Computed values

## V2O5(001) (P2_1/m)/InSe(0001) (P-6m2)
r2SCAN+rVV10 results
work of separation per unit area: 0.229 J m⁻²
shortest distance across the interface: 3.02 Å